Computed values

crystal & space group & theory & remark & result \\
\hline
BaAu2SnSe3S & #1 & r2SCAN and r2SCAN+rVV10 & signs depend on the cell's orientation & EO coefficient r63 -0.81 pm/V; EO coefficient r51 -0.68 pm/V; EO coefficient r41 0.50 pm/V; EO coefficient r42 -0.48 pm/V; EO coefficient r12 0.23 pm/V; EO coefficient r33 -0.12 pm/V \\
phosphorus nitride imide & #19 & r2SCAN & signs depend on the cell's orientation & EO coefficient r41 2.71 pm/V; EO coefficient r63 1.74 pm/V; EO coefficient r52 1.62 pm/V \\
BaSc2F8 & C2 & r2SCAN & signs depend on the cell's orientation & EO coefficient r43 2.43 pm/V; EO coefficient r22 -2.42 pm/V; EO coefficient r41 -1.29 pm/V; EO coefficient r32 1.13 pm/V; EO coefficient r52 -0.73 pm/V; EO coefficient r12 0.65 pm/V \\
magnesium zinc sulfide (Mg2ZnS3) & #9 & r2SCAN & signs depend on the cell's orientation & EO coefficient r51 -0.26 pm/V; EO coefficient r13 -0.23 pm/V; EO coefficient r31 0.02 pm/V; EO coefficient r53 -0.02 pm/V \\
Nb3O7F & #8 & r2SCAN & signs depend on the cell's orientation & EO coefficient r33 7.02 pm/V; EO coefficient r51 4.58 pm/V; EO coefficient r13 2.29 pm/V; EO coefficient r42 1.34 pm/V; EO coefficient r23 0.86 pm/V; EO coefficient r11 -0.30 pm/V \\
calcium gold fluoride (CaAu2F12) & #5 & r2SCAN and r2SCAN+rVV10 & signs depend on the cell's orientation & EO coefficient r61 -0.64 pm/V; EO coefficient r32 -0.61 pm/V; EO coefficient r43 -0.43 pm/V; EO coefficient r52 -0.35 pm/V; EO coefficient r22 0.26 pm/V; EO coefficient r12 -0.22 pm/V \\
Ba2SnOF6 & #9 & r2SCAN & signs depend on the cell's orientation & EO coefficient r31 0.87 pm/V; EO coefficient r62 -0.76 pm/V; EO coefficient r21 -0.67 pm/V; EO coefficient r23 0.46 pm/V; EO coefficient r33 0.44 pm/V; EO coefficient r51 -0.40 pm/V \\
AgZn3InS5 & P1 & r2SCAN & signs depend on the cell's orientation & EO coefficient r11 -2.60 pm/V; EO coefficient r31 1.34 pm/V; EO coefficient r53 1.23 pm/V; EO coefficient r21 1.20 pm/V; EO coefficient r62 1.06 pm/V; EO coefficient r13 -0.24 pm/V \\
AgInGeTe4 & I-4 & r2SCAN and r2SCAN+rVV10 & signs depend on the cell's orientation & EO coefficient r41 -8.41 pm/V; EO coefficient r63 -7.78 pm/V; EO coefficient r51 5.52 pm/V; EO coefficient r13 4.36 pm/V \\
SrAlSiH & #156 & r2SCAN & signs depend on the cell's orientation & EO coefficient r33 -9.07 pm/V; EO coefficient r51 -0.61 pm/V; EO coefficient r22 0.19 pm/V; EO coefficient r13 -0.11 pm/V \\
AlTa(PO4)2(SO4) & #9 & r2SCAN & signs depend on the cell's orientation & EO coefficient r11 -2.50 pm/V; EO coefficient r33 2.11 pm/V; EO coefficient r23 -1.73 pm/V; EO coefficient r13 -1.17 pm/V; EO coefficient r42 -1.15 pm/V; EO coefficient r21 1.03 pm/V \\
Al7BN8 & #8 & r2SCAN & signs depend on the cell's orientation & EO coefficient r23 -0.67 pm/V; EO coefficient r33 0.37 pm/V; EO coefficient r51 -0.09 pm/V; EO coefficient r13 0.07 pm/V \\
ZnGaAsS & #160 & r2SCAN & signs depend on the cell's orientation & EO coefficient r33 2.25 pm/V; EO coefficient r22 -1.35 pm/V; EO coefficient r51 -0.99 pm/V; EO coefficient r13 -0.92 pm/V \\
ZnInAlTe2Se2 & #1 & r2SCAN and r2SCAN+rVV10 & signs depend on the cell's orientation & EO coefficient r13 0.51 pm/V; EO coefficient r21 0.45 pm/V; EO coefficient r62 0.36 pm/V; EO coefficient r33 -0.23 pm/V; EO coefficient r12 0.20 pm/V; EO coefficient r61 0.15 pm/V \\
CIPS (copper indium phosphorus sulfide) & #9 & r2SCAN and r2SCAN+rVV10 & signs depend on the cell's orientation & EO coefficient r13 -0.27 pm/V; EO coefficient r21 -0.18 pm/V; EO coefficient r11 0.12 pm/V; EO coefficient r62 -0.11 pm/V \\